Computed values

tetragonal HfV₂Ga₄ (#139) was studied in r2SCAN, where its phonon free energy at 50 K equals 34 meV/atom, its phonon free energy at 100 K equals 31 meV/atom, its phonon free energy at 200 K equals 15 meV/atom, its phonon free energy at 298 K equals -12 meV/atom, its phonon free energy at 600 K equals -138 meV/atom and its phonon free energy at 1000 K equals -363 meV/atom.